{"formula": "MgVF5", "sg": "C2/c", "xc": "LDA+U", "unit-cell volume (Z = 4) [Å³]": 334.6}
{"formula": "Rb₂NiSe₃", "sg": "Pnma, orthorhombic", "xc": "DFT (r2SCAN)", "unit cell volume (24 atoms) [Å³]": 718.1}
{"formula": "Cs₂Cu₂GeBr₆", "sg": "C2/m, monoclinic", "xc": "r2SCAN+rVV10", "volume of the conventional unit cell (22 atoms) [Å³]": 692.3}
{"formula": "Y₃Au₂Al", "sg": "P4/mmm, tetragonal", "xc": "DFT-PBEsol", "cell volume V [Å³]": 135.3, "number of formula units Z": 1}
{"formula": "Pb₄Ge₃Sn", "sg": "Pmm2, orthorhombic", "xc": "LAK", "cell volume [Å³]": 289.9, "number of formula units Z": 1, "volume per atom [Å³]": 36.24}
{"formula": "InTi₃Ag₂", "sg": "P4/mmm, tetragonal", "xc": "SevenNet-0 (machine-learned potential)", "unit cell volume (Z = 1) [Å³]": 109.6}
{"formula": "RbCd₄P₂As", "sg": "P4/mmm, tetragonal", "xc": "DFT-PBEsol", "volume of the conventional unit cell [Å³]": 201.4, "number of atoms in the cell": 8}
{"formula": "Al₆P₂As₃Sb", "sg": "Cm, monoclinic", "xc": "DFT-PBE", "volume of the unit cell (Z = 2) [Å³]": 565.1}
{"formula": "Sc2Y2As2BiSb", "sg": "Pm", "xc": "PET-OMat-S (machine-learned potential)", "unit cell volume (Z = 1) [Å³]": 204.1}
{"formula": "Ti2GeO2", "sg": "Pmmn", "xc": "DFT (r2SCAN)", "unit-cell volume [Å³]": 350.1, "number of atoms in the cell": 30}
{"formula": "SrNiIn₄", "sg": "Cmcm, orthorhombic", "xc": "r2SCAN+rVV10", "volume of the unit cell [Å³]": 553.4, "number of formula units Z": 4}
{"formula": "ReFeB₂", "sg": "Amm2, orthorhombic", "xc": "MACE-MPA-0 (machine-learned potential)", "volume of the conventional unit cell [Å³]": 72.99, "number of atoms in the cell": 8}
{"formula": "HgBeTe₂", "sg": "Pna2₁, orthorhombic", "xc": "r2SCAN+rVV10", "unit cell volume (16 atoms) [Å³]": 443.0}
{"formula": "MnIr2Al3", "sg": "P4/mmm", "xc": "MACE-MPA-0 (machine-learned potential)", "conventional cell volume (Z = 1) [Å³]": 79.60}
{"formula": "SrSnN₂", "sg": "I4̄2d, tetragonal", "xc": "DFT (r2SCAN)", "conventional cell volume [Å³]": 273.0, "number of formula units Z": 4}
{"formula": "LaNiGaGe₂", "sg": "I4mm, tetragonal", "xc": "DFT (r2SCAN)", "cell volume V [Å³]": 187.0, "number of formula units Z": 2}
{"formula": "TiO₂ (titania)", "sg": "P4₂/nmc, tetragonal", "xc": "DFT-PBEsol", "unit cell volume [Å³]": 58.05, "number of formula units Z": 2}
{"formula": "Na3TlF6", "sg": "P-31c", "xc": "DFT (r2SCAN)", "cell volume V (Z = 2) [Å³]": 301.0, "volume per atom [Å³]": 15.05}
{"formula": "Rh₂CdIn₃", "sg": "Fmmm, orthorhombic", "xc": "hybrid DFT (HSE06)", "unit cell volume (24 atoms) [Å³]": 503.9, "volume per atom [Å³]": 21.00}
{"formula": "La₃Si₂", "sg": "P4/mbm, tetragonal", "xc": "r2SCAN+rVV10", "unit cell volume [Å³]": 279.2, "number of formula units Z": 2}
{"formula": "ordered Hg₀.₇₅Zn₀.₂₅Te", "sg": "P4̄m2, tetragonal", "xc": "Stillinger-Weber (force field)", "unit cell volume [Å³]": 258.1, "number of atoms in the cell": 8}
{"formula": "Rb₂MgC₂O₆", "sg": "R3̄m, rhombohedral", "xc": "TPSS", "cell volume V (hexagonal axes, Z = 3) [Å³]": 455.3}
{"formula": "alpha-lithium aluminum oxide", "xc": "SevenNet-l3i5 (machine-learned potential)", "volume of the conventional unit cell (hexagonal axes, 12 atoms) [Å³]": 99.62}
{"formula": "La4Y2Ge3Se3", "sg": "P-1", "xc": "DFT (r2SCAN)", "unit cell volume (Z = 1) [Å³]": 342.0}